r2SCAN run on PdGa6Al (C2/m) finished: ρ_calc = 6.51 g/cc
r2SCAN run on NaLuO2 (R-3m) finished: shear modulus of elasticity = 66 GPa, Young's modulus E = 163 GPa
PBEsol + spin-orbit coupling run on Cu3Au-type PtCu3 finished: ħω_ph at 50% of cumulative ρ(77 K) = 13 meV
PBEsol run on KHf2N3 (I4/mmm) finished: bulk modulus K = 159 GPa
r2SCAN run on Sc3Ru2Zn (P4/mmm) finished: mean atomic volume = 17.1 Å^3/atom
HSE12s run on Mg4MnPd5 (110) (P4/mmm), 6.4 Å thick film (remark: not the ground state; doubtful: it includes the strain energy of another functional's geometry) finished: specific surface energy = 1.16 J m⁻²
r2SCAN+U run on SrMn2(P2O7)2 (P-1) finished: mean atoms-in-molecules (AIM) charge on Sr = 1.72 e, mean atoms-in-molecules (AIM) charge on Mn = 1.98 e, mean atoms-in-molecules (AIM) charge on P = 3.89 e, mean atoms-in-molecules (AIM) charge on O = -1.52 e
r2SCAN + spin-orbit coupling run on MgAuO2 (Cmmm) (remark: The undoped crystal's own electrons and holes change the coefficient by 10 μV/K or more up to 10²⁰ per cm³ at 300 K, up to 10²⁰ at 600 K and up to 10²¹ at 900 K, and the second set's often at heavier doping and lower temperature too. Those values, of which some even have their sign reversed, hang on the overlap, and on giving electrons and holes the same relaxation time. r2SCAN can close a real gap. HSE06 gives these bands a gap of 0.37 eV) finished: intrinsic Seebeck coefficient at 300 K with DOS scattering = 83 μV/K, intrinsic Seebeck coefficient at 600 K with DOS scattering = 49 μV/K, intrinsic Seebeck coefficient at 900 K with DOS scattering = 39 μV/K
HSE06 + spin-orbit coupling run on Li4Pt3Si (R32), holes finished: Seebeck coefficient α for a doping density of 1e+18/cm³ at 600 K = 3 μV/K, Seebeck coefficient α for a doping density of 1e+19/cm³ at 600 K = 3 μV/K, Seebeck coefficient α for a doping density of 1e+20/cm³ at 600 K = 4 μV/K, Seebeck coefficient α for a doping density of 1e+21/cm³ at 600 K = 6 μV/K
r2SCAN+D3(BJ) run on Li2CS3 (P21/m) finished: direction-averaged hole mass mh (harmonic mean) = 1.455 m₀
r2SCAN+rVV10 run on Y4Bi2SbAs (P2/m) finished: DOS at the Fermi level (SOC included) = 0.14 per eV per atom
r2SCAN + spin-orbit coupling run on In2Te2Se (Cc) finished: intrinsic conductivity normalised by the relaxation time τ at 600 K = 3.5e-05 ×10¹⁸ per Ω m s, intrinsic conductivity normalised by the relaxation time τ at 900 K = 0.0032 ×10¹⁸ per Ω m s
PET-MAD-S 1.6 (machine-learned potential) run on Ti6Cd2Cu (Fmmm), under uniaxial strain of +0.75% in the [010] direction finished: minimum optical phonon frequency ω_min at the Γ point (imaginary modes negative) = 77.82 1/cm
r2SCAN run on KAgF5 (C2/m) finished: net magnetization = 0.00 μB per atom
r2SCAN run on RbTlMoO4 (P2_1/m) finished: mean atomic volume = 20.3 Å^3/atom
r2SCAN run on BiRhF6 (R-3) finished: Rh–F nearest-neighbor distance = 1.98 Å, Bi–F nearest-neighbor distance = 2.27 Å